Calculated properties

| Crystal | Space group | Theory | Remark | Result |
|---|---|---|---|---|
| CoTaTe2 | P3m1, #156 | r2SCAN + SOC | The undoped crystal's own electrons and holes change the coefficient by 10 μV/K or more up to 10¹⁹ per cm³ at 600 K and up to 10²⁰ at 900 K, and the second set's often at heavier doping and lower temperature too. Those values hang on the gap, and on giving electrons and holes the same relaxation time. r2SCAN usually makes a gap too narrow. HSE06 gives these bands a gap of 0.70 eV | S (undoped, 300 K) -108 μV/K; S (undoped, 600 K) 2 μV/K; S (undoped, 900 K) 21 μV/K |
| Ba2TiSe2S2 | I4/mmm | r2SCAN + SOC | The undoped crystal's own electrons and holes change the coefficient by 10 μV/K or more up to 10²⁰ per cm³ at 300 K, up to 10²⁰ at 600 K and up to 10²¹ at 900 K, and the second set's often at heavier doping and lower temperature too. Those values, of which some even have their sign reversed, hang on the overlap, and on giving electrons and holes the same relaxation time. r2SCAN can close a real gap. HSE06 gives these bands a gap of 0.36 eV | undoped a-axis Seebeck coefficient at 300 K -144 μV/K; undoped a-axis Seebeck coefficient at 600 K -108 μV/K; undoped a-axis Seebeck coefficient at 900 K -80 μV/K; intrinsic Scc(300 K) 226 μV/K; intrinsic Scc(600 K) 254 μV/K; intrinsic Scc(900 K) 273 μV/K |
| DyLi3Sb2 | P-3m1, #164 | HSE06 | - | S (undoped, 300 K) 5 μV/K; S (undoped, 600 K) -7 μV/K; S (undoped, 900 K) -12 μV/K |
| Ga2SnTe | I-42d | HSE06 + SOC | - | undoped a-axis Seebeck coefficient at 300 K -736 μV/K; undoped a-axis Seebeck coefficient at 600 K -369 μV/K; undoped a-axis Seebeck coefficient at 900 K -278 μV/K; intrinsic Scc(300 K) -747 μV/K; intrinsic Scc(600 K) -371 μV/K; intrinsic Scc(900 K) -279 μV/K |
| CdSiSb2 | I-42d | HSE06 + SOC | - | S (undoped, 600 K) -338 μV/K; S (undoped, 900 K) -216 μV/K |
| GeS7Sb4 | P21/m, #11 | r2SCAN + SOC | The undoped crystal's own electrons and holes change the coefficient by 10 μV/K or more up to 10¹⁸ per cm³ at 900 K, and the second set's often at heavier doping and lower temperature too. Those values hang on the gap, and on giving electrons and holes the same relaxation time. r2SCAN usually makes a gap too narrow. HSE06 gives these bands a gap of 1.58 eV | S (undoped, 600 K) -551 μV/K; S (undoped, 900 K) -372 μV/K |